Computed values

We ran r2SCAN+rVV10 on monoclinic Ca₅O₆Sr in C2/m, no. 12 (remark: doubtful) and found that its conduction-band effective mass is 0.55 mₑ.

When monoclinic K₂O₄Zn₃ in C2/c, no. 15 is calculated with DFT-r2SCAN, the conduction-band effective mass is 0.34 mₑ.

When triclinic CoDy₂O₁₄S₂Te₂ in P1̄, no. 2 is calculated with r2SCAN+U, the conduction-band effective mass is 49.00 mₑ.

We ran r2SCAN+SOC on LiSrP in P4/nmm and found that its conduction-band effective mass is 0.26 mₑ.

We ran TASK on BSe in R-3m and found that its conduction-band effective mass is 0.37 mₑ.

We ran r2SCAN+rVV10 on Tl3Bi2PuS6 in C2/m and found that its conduction-band effective mass is 0.36 mₑ.

We ran DFT-r2SCAN on TbPS in Pnma and found that its conduction-band effective mass is 0.33 mₑ.

When monoclinic Cs₂NpO₂S₂ in C2/m, no. 12 is calculated with r2SCAN+rVV10, the conduction-band effective mass is 4.40 mₑ.

We ran DFT-HSE06 on rhombohedral AcF₆Ga in R3̄m, no. 166 and found that its conduction-band effective mass is 0.46 mₑ.

When cubic Li₃NaO₁₂Ta₄ in Im3̄, no. 204 is calculated with DFT-r2SCAN (remark: doubtful), the conduction-band effective mass is 0.53 mₑ.

We ran TASK on tetragonal AgAl₂LiSe₄ in I4̄, no. 82 and found that its conduction-band effective mass is 0.25 mₑ.

When K2La2PaSe6 in C2/m is calculated with r2SCAN+rVV10, the conduction-band effective mass is 3.80 mₑ.